Compound, Symmetry, Functional, Remark, Result
Co2VGe, Fm-3m, r²SCAN, -, cell volume (16 atoms) 187.5 Å³; volume per atom 11.72 Å³
Gd2N, R-3m, r²SCAN, -, "cell volume (hexagonal axes, 9 atoms) 198.5 Å³"
Ta, Fd-3m, HSEsol, -, cell volume 433.1 Å³; number of atoms in the cell 24
CrOs₃Al₂, Cmmm, SOGGA11, doubtful, cell volume (Z = 2) 162.7 Å³; volume per atom 13.56 Å³